Simulation summary

optB88-vdW gives rock-salt AgCl [Fm-3m, No. 225] a volume of the unit cell (Z = 4) of 173.9 Å³.
PET-MAD-S 1.6 (machine-learned potential) predicts that ScAl2BP4 [P3m1, No. 156] has a unit cell volume (Z = 1) of 156.8 Å³.
PET-OMat-S (machine-learned potential) gives Mo2Sn3Ge [Fmm2, No. 42] a cell volume V of 481.2 Å³ and a number of atoms in the cell of 24.
PET-MAD-S 1.6 (machine-learned potential) gives LaAlSn2 [P-3m1, No. 164] a unit-cell volume of 225.1 Å³ and a number of formula units Z of 2.
PBE gives CSi9 [R3m, No. 160] a cell volume (hexagonal axes, Z = 3) of 553.7 Å³ and a volume per atom of 18.46 Å³.
r2SCAN+rVV10 predicts that NaBaSb [P-62m] has a cell volume (Z = 3) of 314.2 Å³.
r2SCAN predicts that Nb5Sn [Cmmm, No. 65] has a unit cell volume (12 atoms) of 222.2 Å³.
HISS gives SiGe9 [I-4m2, No. 119] a volume of the unit cell of 443.1 Å³, a number of atoms in the cell of 20 and a volume per atom of 22.15 Å³.
PBEsol predicts that InB3P4 [Cm, No. 8] has a conventional cell volume of 230.0 Å³ and a number of atoms in the cell of 16.
r2SCAN predicts that Li2ScO2F [Pmmn] has a unit cell volume of 114.7 Å³ and a number of atoms in the cell of 12.
r2SCAN gives RbCuF3 [I4/mcm, No. 140] a volume of the conventional unit cell of 278.7 Å³ and a number of formula units Z of 4.
HSE06 gives Ti3ZrO [Pm-3m] a cell volume (Z = 1) of 75.61 Å³.
r2SCAN predicts that Ru2Al3 [P-3m1, No. 164] has a unit cell volume (5 atoms) of 76.80 Å³.
vdW-DF3-opt2 gives Ag3Ge [Pm-3m, No. 221] a unit cell volume of 69.45 Å³ and a number of atoms in the cell of 4.
r2SCAN predicts that Na4InBr5 [I4/m] has a unit cell volume of 574.6 Å³, a number of atoms in the cell of 20 and a volume per atom of 28.73 Å³.
PBE+D3 predicts that In4TeSeS2 [P3m1, No. 156] has a volume of the conventional unit cell of 240.6 Å³, a number of formula units Z of 1 and a volume per atom of 30.07 Å³.
r2SCAN gives Ca6In5 [Immm] a unit cell volume of 670.8 Å³ and a number of formula units Z of 2.
PBEsol gives KICl2 [P63/mmc, No. 194] a volume of the unit cell (Z = 2) of 329.4 Å³.
r2SCAN+rVV10 predicts that MoCoPd3P5 [P2] has a cell volume (Z = 8) of 1192 Å³ and a volume per atom of 14.90 Å³.
r2SCAN predicts that Zr3Si5C8 [P3m1, No. 156] has a unit cell volume (16 atoms) of 200.6 Å³ and a volume per atom of 12.54 Å³.
r2SCAN predicts that U3As2N2 [R-3m, No. 166] has a cell volume (hexagonal axes, Z = 3) of 412.2 Å³.
r2SCAN predicts that CoZr2SnTe2 [P-4m2, No. 115] has a conventional cell volume (6 atoms) of 134.9 Å³ and a volume per atom of 22.49 Å³.
HSE06 gives RbCsPtC2 [P3m1, No. 156] a unit cell volume of 141.2 Å³, a number of atoms in the cell of 5 and a volume per atom of 28.24 Å³.
r2SCAN gives Sc5Ru3 [P63/mcm, No. 193] a unit cell volume (16 atoms) of 301.3 Å³.